Simulation summary

Task: estimate the hybrid DFT (HSE06) result for chalcopyrite-ordered In₀.₅Ga₀.₅As.
Answer: volume of the conventional unit cell 408.5 Å³, number of atoms in the cell 16 and volume per atom 25.53 Å³

Task: estimate the DFT (r2SCAN) result for Fe₅Ga₂B₂ in Cmce.
Answer: volume of the conventional unit cell 390.2 Å³ and number of formula units Z 4

Q: What does DFT (PBEsol) give for VWMn₄ in P-3m1?
A: The volume of the conventional unit cell is 140.5 Å³, the number of atoms in the cell is 12 and the volume per atom is 11.71 Å³.

Task: estimate the DFT (r2SCAN) result for AlGe in Pbca.
Answer: volume of the conventional unit cell (16 atoms) 323.0 Å³ and volume per atom 20.19 Å³

Task: estimate the r2SCAN+rVV10 result for GeSi in Pmma.
Answer: volume of the conventional unit cell 84.80 Å³ and number of formula units Z 2

Q: What does DFT (r2SCAN) give for YPdPtAl in P-6m2?
A: The volume of the conventional unit cell (8 atoms) is 149.6 Å³.

Q: What does r2SCAN+rVV10 give for aurostibite (AuSb₂)?
A: The volume of the conventional unit cell (Z = 4) is 300.7 Å³.

Q: What does HSE12+SOC give for Ni2AgCuIn8 in P422?
A: The volume of the conventional unit cell is 238.2 Å³ and the number of atoms in the cell is 12.

Q: What does PBE+U give for Tb₅Eu₃Pt₂In₂ in F-43m?
A: The volume of the conventional unit cell is 2803 Å³ and the number of atoms in the cell is 96.

Task: estimate the DFT (PBE) result for Sr₂HfTiO₆ in P4/mmm.
Answer: volume of the conventional unit cell 132.1 Å³ and number of formula units Z 1

Task: estimate the DFT (r2SCAN) result for Sc₆C₂O₂N in C2/m.
Answer: volume of the conventional unit cell 286.0 Å³, number of atoms in the cell 22 and volume per atom 13.00 Å³

Task: estimate the PET-OMAD-S (machine-learned potential) result for CdZn₃S₄ in P-4m2.
Answer: volume of the conventional unit cell 163.9 Å³ and number of formula units Z 1

Q: What does DFT (PBEsol) give for Sc₆Mn₃AlGa₂C₃ in C2/m?
A: The volume of the conventional unit cell is 443.1 Å³ and the number of formula units Z is 2.

Task: estimate the PET-OMAD-S+D3(BJ) (machine-learned potential) result for KSrHfBiO₆ in F-43m.
Answer: volume of the conventional unit cell (40 atoms) 551.4 Å³ and volume per atom 13.78 Å³

Task: estimate the PBE+D3(BJ) result for MoPtS₄ in P-6m2.
Answer: volume of the conventional unit cell 107.4 Å³ and number of formula units Z 1

Task: estimate the PBE+D3(BJ) result for wurtzite InP in P6₃mc.
Answer: volume of the conventional unit cell 103.2 Å³, number of formula units Z 2 and volume per atom 25.79 Å³

Q: What does HISS+SOC give for Hf₃CO₂ in Immm?
A: The volume of the conventional unit cell is 143.8 Å³ and the number of formula units Z is 2.

Task: estimate the B3LYP result for Li2Mo2O5(SeO3)2 in Pmn21.
Answer: volume of the conventional unit cell 2783 Å³ and number of atoms in the cell 204

Task: estimate the PET-OMat-S (machine-learned potential) result for Fe₂PCl in P-4m2.
Answer: volume of the conventional unit cell 60.70 Å³ and number of atoms in the cell 4

Task: estimate the DFT (PBEsol) result for Cd3Hg2SeTe4 in R3m.
Answer: volume of the conventional unit cell (hexagonal axes, 30 atoms) 992.4 Å³ and volume per atom 33.08 Å³

Task: estimate the hybrid DFT (HSE06) result for GeAs₂ in Pa-3.
Answer: volume of the conventional unit cell 245.4 Å³, number of atoms in the cell 12 and volume per atom 20.45 Å³

Task: estimate the DFT (r2SCAN) result for Nb₄Zr₂C₃ in C2/m.
Answer: volume of the conventional unit cell 270.3 Å³, number of formula units Z 2 and volume per atom 15.01 Å³

Task: estimate the GFN1-xTB (tight binding) result for SnGe12Si3 in P3m1.
Answer: volume of the conventional unit cell 388.6 Å³ and number of formula units Z 1

Task: estimate the DFT (r2SCAN) result for BaPd₃In₂ in P6/mmm.
Answer: volume of the conventional unit cell (6 atoms) 132.1 Å³

Task: estimate the DFT (r2SCAN) result for Y₂Cu₃Al₂ in C2/m.
Answer: volume of the conventional unit cell 254.6 Å³, number of atoms in the cell 14 and volume per atom 18.19 Å³

Q: What does DFT (PBE) give for RbAlHf₂SO₅ in Pmmm?
A: The volume of the conventional unit cell (10 atoms) is 165.2 Å³ and the volume per atom is 16.52 Å³.

Q: What does r2SCAN+D4 give for Na₈SF₆ in R-3?
A: The volume of the conventional unit cell (hexagonal axes, Z = 3) is 692.3 Å³ and the volume per atom is 15.38 Å³.

Q: What does DFT (PBEsol) give for ordered Ga₀.₅Al₀.₅N in P-4m2?
A: The volume of the conventional unit cell (8 atoms) is 87.33 Å³ and the volume per atom is 10.92 Å³.

Task: estimate the DFT (r2SCAN) result for MgZn₂O₃ in P3m1.
Answer: volume of the conventional unit cell 70.83 Å³, number of atoms in the cell 6 and volume per atom 11.80 Å³

Task: estimate the DFT (PBE) result for CuPt-ordered In₀.₅Ga₀.₅Sb in R3m.
Answer: volume of the conventional unit cell (hexagonal axes, 12 atoms) 399.3 Å³

Q: What does DFT (r2SCAN) give for Na2CdZnP2 in P-6m2?
A: The volume of the conventional unit cell is 127.8 Å³ and the number of formula units Z is 1.

Q: What does r2SCAN+D3(BJ) give for ordered ZrIn₀.₅Al₀.₂₅Ga₀.₂₅ in Cmmm?
A: The volume of the conventional unit cell is 645.2 Å³, the number of atoms in the cell is 32 and the volume per atom is 20.16 Å³.